Computed values

According to r²SCAN, TlAu2Cs2 (#15) has a CIELAB lightness L* of 72, an a* of -4, a CIE b* of 4 and a CIELAB chroma C* of 5. According to HSE06, Nb on Mo's site in Sr2MgMoO6 (I4/m) (remark: further charges may be stable) has a (+/-) CTL above the VBM of 0.77 eV and a (+/-) CTL below the CBM of 2.77 eV. According to r2SCAN+rVV10 with HSE06 band edges, interstitial Cu in WO(P2O7) (C2/m) (remark: further charges may be stable) has a 0–0 transition energy for electron capture starting from charge state +2 of 1.89 eV, a relaxation energy E_rel (electron capture, initial charge +2) of 0.61 eV, a mean phonon energy ħω for electron capture at q = +2 of 84 meV, a lower bound to the Huang-Rhys S factor for electron capture at a centre in charge state +2 of 7.3, a classical ΔEb for nonradiative electron capture at charge +2 of 0.67 eV and an emission peak energy for radiative electron capture in charge state +2 of 1.28 eV. At the r2SCAN+rVV10 level, Sr3AsP2 (#189) shows a ρ_calc of 3.82 g cm⁻³, a signed distance to the hull of all other phases (positive above) of 10 meV/atom and a cohesive energy of 3.93 eV atom⁻¹. According to r²SCAN, Sn2PtLa8 (#12) has a plasma energy of 2.14 eV, a root-mean-square Fermi velocity of 2.52 ×10⁵ m/s, a figure of merit ρ0λ of 28.7 ×10⁻¹⁶ Ω m², a min. plasma freq. of 1.77 eV, a largest principal plasma frequency of 2.40 eV and a ρ × λ (best axis) of 23.3 ×10⁻¹⁶ Ω m². According to HSE06, PuScRb2Te4 (#10) has a computed min. direct gap of 1.70 eV. According to r²SCAN, ordered Sr0.5Ca0.5Cd2 (#44) has a cell volume per atom of 27.6 Å³ per atom. According to vdW-DF2, CuYOTe (#129) (remark: without LO-TO splitting) has a highest-frequency Γ mode without LO–TO splitting of 461 cm-1.